First-principles data

AuBa3Sn3 (C2/m, no. 12) | DFT (r2SCAN) | ρλ along the worst axis: 225 ×10⁻¹⁶ Ω m²
Bi2Ca2Se5 (P-3m1, no. 164), T = 300 K | r²SCAN+rVV10 | κph ∥ a: 3.2 W/(m·K) | κL along b: 3.2 W/(m·K) | phonon thermal conductivity parallel to c: 0.81 W/(m·K)